Simulation summary

When the (010) surface of Y2Ni2In [Cmmm] is calculated with RPBE (remark: relaxed again to a volume 8% larger than its try's), the N adsorption energy (RPBE) is -0.81 eV.

We ran RPBE on the (0001) surface of Fe5Si3 [P63/mcm] and found that its N adsorption energy (RPBE) is 0.23 eV.

We ran RPBE on the (0001) Sc$_2$Tc$_3$Ge surface [P6$_3$/mmc] and found that its N adsorption energy (RPBE) is -0.90 eV, its O adsorption energy (RPBE) is -0.78 eV and its DFT-RPBE ΔΔE_ads(N − O) is -0.12 eV.